Computed values

When TiIrRhAl intermetallic (Imm2, No. 44) is calculated with r2SCAN meta-GGA, the volume of the unit cell (Z = 2) is 113.0 Å³. We ran MACE-MPA-0 (machine-learned potential) on PbZnSnS3 (P3m1) (remark: doubtful: it relaxed to a cell whose proportions differ from the given one's by over 8%) and found that its volume of the unit cell is 151.8 Å³, its number of atoms in the cell is 6 and its volume per atom is 25.30 Å³. When the potassium rubidium yttrium iodide KRb2YI6 (R-3, No. 148) is calculated with LAK, the volume of the unit cell (hexagonal axes, Z = 3) is 1467 Å³. When W2S5O (I4/mmm, No. 139) is calculated with vdW-DF-C09, the volume of the unit cell (Z = 2) is 365.7 Å³ and the volume per atom is 22.85 Å³. When HfSnO4 (I-4m2) is calculated with SevenNet-0 (machine-learned potential), the volume of the unit cell is 171.5 Å³, the number of atoms in the cell is 12 and the volume per atom is 14.29 Å³. When Na2O (Pn-3m) is calculated with PET-OMAD-S+D3(BJ) (machine-learned potential), the volume of the unit cell (Z = 2) is 120.5 Å³. We ran MACE-MPA-0 (machine-learned potential) on Co2Ni3Cu intermetallic (P4/mmm, No. 123) and found that its volume of the unit cell (6 atoms) is 66.79 Å³. We ran HSE06 hybrid DFT on Ag2ZnGa intermetallic (Fmmm, No. 69) and found that its volume of the unit cell (16 atoms) is 265.7 Å³. We ran PET-OMat-S (machine-learned potential) on the tin tungsten oxide SnWO5 (Pm, No. 6) and found that its volume of the unit cell is 99.53 Å³ and its number of formula units Z is 1. We ran r2SCAN+SOC on the niobium tungsten aluminum nitride NbW2AlN4 (P3m1, No. 156) and found that its volume of the unit cell is 93.84 Å³ and its number of atoms in the cell is 8. When the barium cerium oxide BaCeO3 (Imma, No. 74) is calculated with r2SCAN meta-GGA, the volume of the unit cell (Z = 4) is 343.2 Å³. When Ba7SrCo4Sb4O24 (Amm2) is calculated with r2SCAN+U, the volume of the unit cell is 1093 Å³ and the number of formula units Z is 2. We ran r2SCAN+SOC on Ti2NbSn intermetallic (Ama2, No. 40) and found that its volume of the unit cell is 290.0 Å³, its number of atoms in the cell is 16 and its volume per atom is 18.12 Å³. We ran r2SCAN meta-GGA on UPt4 intermetallic (Imma, No. 74) and found that its volume of the unit cell is 351.0 Å³ and its number of formula units Z is 4. We ran optB86b-vdW on MgBe2S3 (Cc) and found that its volume of the unit cell (24 atoms) is 404.7 Å³ and its volume per atom is 16.86 Å³. We ran r2SCAN meta-GGA on the magnesium tin selenide MgSn2Se3 (P-3m1, No. 164) and found that its volume of the unit cell is 151.5 Å³ and its number of formula units Z is 1. When the niobium gallium carbide Nb3GaC2 (P6_3/mmc, No. 194) is calculated with r2SCAN meta-GGA, the volume of the unit cell is 160.1 Å³ and the number of atoms in the cell is 12. When HgCd2SeTe2 (I-4m2, No. 119) is calculated with PBEsol+D3(BJ), the volume of the unit cell is 381.9 Å³, the number of formula units Z is 2 and the volume per atom is 31.82 Å³. When perovskite-type RbTaO3 is calculated with r2SCAN meta-GGA, the volume of the unit cell is 65.58 Å³ and the number of atoms in the cell is 5. When Sc4SnAsTe2 (P2/m) is calculated with PET-OMat-S (machine-learned potential), the volume of the unit cell is 195.6 Å³ and the number of formula units Z is 1. We ran PET-MAD-S 1.6 (machine-learned potential) on cristobalite-type BAsO4 and found that its volume of the unit cell is 137.8 Å³ and its number of atoms in the cell is 12. When SiIn (I-4m2, No. 119) is calculated with DFT (PBEsol), the volume of the unit cell (Z = 2) is 82.01 Å³. When the iridium copper silicide IrCuSi2 (C2/m, No. 12) is calculated with r2SCAN meta-GGA, the volume of the unit cell (Z = 4) is 241.6 Å³. We ran r2SCAN+rVV10 on the barium zinc arsenide BaZn2As2 (P-3m1, No. 164) and found that its volume of the unit cell (Z = 1) is 118.6 Å³ and its volume per atom is 23.71 Å³.